GGA-PBEsol gives hcp rhenium (Re) a S_298.15 of 36.53 J/(mol K). Experiment gives Re (P63/mmc) a standard entropy of 8.73 cal/(mol K) (298.15 K).
GGA-PBEsol gives θ-Al<sub>2</sub>Cu [I4/mcm] (1.5 GPa) a S_298.15 of 82.74 J/(mol K).
GGA-PBEsol gives AlB2-type HfB2 [P6/mmm] (at 2.5 GPa) a S_298.15 of 41.19 J/(mol K). As measured, HfB2 (P6/mmm) at ambient pressure has a standard entropy of 10.2 cal/(mol K) (298 K).
GGA-PBEsol gives Ca2PI [R-3m] a S_298.15 of 144.36 J/(mol K).
PET-OMAD-S (machine-learned potential) predicts that O3-sodium cobalt oxide (NaCoO2) [R-3m] has a S_298.15 of 61.48 J/(mol K).
PET-OMAD-S (machine-learned potential) predicts that MgZn2Te3 [P3m1] has a S_298.15 of 243.60 J/(mol K).
PET-OMAD-S (machine-learned potential) gives cadmium selenide (CdSe) [P6<sub>3</sub>/mmc] a S_298.15 of 92.92 J/(mol K). When CdSe (hexagonal, P63mc) is measured, the standard entropy is 83.3 J/(mol K) (298 K).
PET-OMAD-S (machine-learned potential) gives MoTaW2 [P4/mmm] a S_298.15 of 131.84 J/(mol K).